Task: estimate the r²SCAN result for Ga3Rh4Ni [Pmmm, orthorhombic].
Answer: elastic shear modulus 87.7 GPa, Young's modulus E 232 GPa, Poisson's ratio (μ) 0.32, ρ_calc 10.7 g/cm^3, inverse volume compressibility 216 GPa and Ranganathan–Ostoja-Starzewski anisotropy index 0.40

Task: estimate the HSE06 result for MgTlCsBr6 [P312, trigonal].
Answer: calculated band gap E_g 2.8 eV